r²SCAN and r²SCAN+rVV10 gives As2CO5 in P1 a high-frequency dielectric constant of 3.28, an ionic contribution to the dielectric constant of 3.92, a refractive index of 1.81, a birefringence magnitude of 0.212, a normal-incidence reflectance below the band gap of 0.083 and an electronic polarisability of 11.5 Å³ per formula unit.

r²SCAN+rVV10 gives CCl4 in P21/c a distance to the convex hull of 0.0 meV per atom, a cohesion energy of 2.90 eV atom⁻¹ and a density of 2.13 g cm⁻³.

DFT-r2SCAN predicts that Al2As3Ga in Cc has a largest thickness-shear coupling k² of 0.3 %, a largest effective e_31 of a substrate-clamped film of 0.12 C/m² and an energy-harvesting figure of merit FOM_max of 0.2 GPa.

r²SCAN+rVV10 predicts that Co2Si(100)/Fe2B(001) has a closest atomic contact across the interface of 2.01 angstrom.

r²SCAN with spin–orbit coupling gives electrons in Ag2HgS2SnTe2 in C2 (remark: The undoped crystal's own electrons and holes change the coefficient by 10 μV/K or more up to 10¹⁸ per cm³ at 600 K and up to 10¹⁹ at 900 K, and the second set's often at heavier doping and lower temperature too. Those values hang on the gap, and on giving electrons and holes the same relaxation time. r2SCAN usually makes a gap too narrow. HSE06 gives these bands a gap of 0.58 eV) a max. power factor/τ (Seebeck magnitude ≥ 100 μV/K, T = 300 K) of 0.95 ×10¹⁰ W/(m K² s) and a max. power factor/τ (Seebeck magnitude ≥ 100 μV/K, T = 600 K) of 3.0 ×10¹⁰ W/(m K² s).

DFT-r2SCAN gives CNSbZr3 in P-3m1 an ε_2 at 0.5 eV excluding the intraband (Drude) term of 83, an ε_2 at 0.75 eV excluding the intraband (Drude) term of 51, an ε_2 at 1 eV excluding the intraband (Drude) term of 37, an ε_2 at 1.25 eV excluding the intraband (Drude) term of 29, an ε_2 at 1.5 eV excluding the intraband (Drude) term of 29 and an ε_2 at 2 eV excluding the intraband (Drude) term of 19.

r²SCAN with spin–orbit coupling gives holes in anhydrite-type ClNaO4 (remark: The holes are so heavy that they may hop rather than move in bands, which the calculation assumes) a 900 K Seebeck coefficient when doped to 1e+18 carriers per cubic centimeter of 901 μV/K, a 900 K Seebeck coefficient when doped to 1e+19 carriers per cubic centimeter of 703 μV/K, a 900 K Seebeck coefficient when doped to 1e+20 carriers per cubic centimeter of 504 μV/K and a 900 K Seebeck coefficient when doped to 1e+21 carriers per cubic centimeter of 306 μV/K.

AMSET without the carriers' screening of phonons (r²SCAN's bands fitted to HSE06's, with spin-orbit coupling) predicts that ordered ZnTe0.5Se0.5 in R3m has a p-type carrier mobility at 600 K computed with AMSET of 50 cm2/V·s, a maximum p-type power factor at 600 K from AMSET of 7.5 μW/(cm K²), a Seebeck coefficient calculated with AMSET at 600 K and a hole concentration of 10¹⁹ cm⁻³ of 287 μV/K, a dimensionless figure of merit at 600 K, optimized over hole concentration, for an assumed phonon thermal conductivity of 0.35, an AMSET hole mobility along the second-best axis at 600 K of 72 cm2/V·s and a polar optical phonon scattering rate of holes in the pure crystal at 600 K of 88.2 per ps.

DFT-r2SCAN predicts that GaMg5 in P-6m2 has a real permittivity ε′ at 633 nm of -33 and an ε_2 at 633 nm of 14.

DFT-r2SCAN gives the (010) ordered Mn2Ga0.5Al0.5 surface in P-1 (outermost layer half a plane of Al, subsurface Mn) a workfunction of 4.17 eV.

DFT-r2SCAN predicts that AlCaIr2Y in Imm2 has an elastic constant C11 of 192 GPa, an elastic constant C12 of 105 GPa, an elastic constant C13 of 78.6 GPa, an elastic constant C22 of 226 GPa, an elastic constant C23 of 59.3 GPa and an elastic constant C33 of 154 GPa.

DFT-r2SCAN predicts that Rh4Si2Zn in P4/mmm has a density of states at the Fermi level of 0.31 per eV per atom.

r²SCAN with HSE06 band edges predicts that a N_{S} center in BeHgS2 in Pna21 (site 4a at 0.11 0.16 0.6, in the growth that favours it most) has a defect formation energy at the valence band maximum (q = +1) of 2.81 eV and a defect formation energy at the valence band maximum (q = -1) of 3.98 eV.

DFT-HSE06 gives the (100) RhScZn4 surface in F-43m (outermost layer 2 Zn, subsurface Sc, from the bulk band edges) a surface EA of 3.71 eV.

DFT-r2SCAN gives the (010) BrIn surface in Cmcm an E_vac − E_VBM of 4.61 eV.

DFT-r2SCAN predicts that hexagonal B2Nb has a DOS within ~0.4 eV of E_F of 0.305 states/eV per atom.

r²SCAN+rVV10 predicts that C15H19NO5 in P-1 has a distance to the convex hull of 244 meV per atom, a cohesion energy of 4.72 eV atom⁻¹ and a density of 1.43 g cm⁻³.

DFT-PBEsol predicts that C2Nb4SZn in P-6m2 has a DOS within ~0.2 eV of E_F of 0.485 states/eV per atom, a Voigt–Reuss–Hill shear modulus of 108.3 GPa, an isotropic Young's modulus in the Voigt–Reuss–Hill (VRH) scheme of 272.1 GPa, an elastic stiffness coefficient c11 of 343.4 GPa, an elastic stiffness coefficient c12 of 92.04 GPa and an elastic stiffness coefficient c13 of 138.4 GPa.

r²SCAN with spin–orbit coupling predicts that Cs3F6Y in P21/c has a valence-band spin splitting of 0.00 meV, a linear-in-k valence-band spin-splitting parameter of 0.00 eV Å, a conduction band spin-splitting energy of 0.00 meV and a CB spin-splitting coefficient α of 0.00 eV Å.

r²SCAN+U gives Cl6Na3Ti in P21/c a modulus of rigidity (G) of 12.0 GPa, an E-modulus of 31.1 GPa, a Poisson ratio (ν) of 0.29, a density of 2.38 g cm⁻³, a bulk modulus (K) of 24.9 GPa and a universal anisotropy of 0.62.

DFT-r2SCAN predicts that H9NO13Y4 in P21 has a d_NN(H–O) of 0.96 angstrom, a d_NN(N–O) of 1.24 angstrom and a d_NN(Y–O) of 2.23 angstrom.

r²SCAN with spin–orbit coupling predicts that Ba3V2S8 in R-3m has an intrinsic carrier concentration n_i at T = 900 K of 6e+16 cm^-3.

DFT-r2SCAN predicts that TlBiP2S6 in P21 has an elastic constant C11 of 37.0 GPa, an elastic constant C12 of 10.4 GPa, an elastic constant C13 of 14.3 GPa, an elastic constant C22 of 21.0 GPa, an elastic constant C23 of 15.0 GPa and an elastic constant C33 of 30.7 GPa.

r²SCAN+D3(BJ) predicts that 2H-NbSe2 (+1.5% shear strain between [1-100] and [0001]) has a lowest optical phonon frequency at Γ (imaginary shown as negative) of 18.61 cm-1.